Calculations on the (0001) surface of Sc4CoNi2 (R-3m) with r²SCAN yield a work function of 2.73 eV.

Calculations on ZnBeS2 (R3m) with r²SCAN yield an elastic tensor component C11 of 151 GPa, an elastic tensor component C12 of 53.4 GPa, an elastic tensor component C13 of 46.1 GPa, an elastic tensor component C33 of 184 GPa, an elastic tensor component C44 of 42.0 GPa and an elastic tensor component C14 of -13.7 GPa.